[DFT-r2SCAN] Sr3MgGeN4 (Pnna): s11(0 K) = 7.20 1/TPa, s22(0 K) = 5.93 1/TPa, s33(0 K) = 8.83 1/TPa, s12(0 K) = -1.39 1/TPa, s13(0 K) = -2.80 1/TPa, s23(0 K) = -0.31 1/TPa
[DFT-r2SCAN] low-temperature LaIr2Si2: (s11 + s12) at T = 0 K = 2.76 1/TPa, s13(0 K) = -1.28 1/TPa, s33(0 K) = 6.47 1/TPa
[DFT-r2SCAN] chalcopyrite ZnSiP2: (s11 + s12) at T = 0 K = 6.77 1/TPa, s13(0 K) = -3.08 1/TPa, s33(0 K) = 9.65 1/TPa
[DFT-r2SCAN] orthorhombic SrCuO2: s11(0 K) = 9.98 1/TPa, s22(0 K) = 5.56 1/TPa, s33(0 K) = 5.42 1/TPa, s12(0 K) = -2.13 1/TPa, s13(0 K) = -0.62 1/TPa, s23(0 K) = -2.11 1/TPa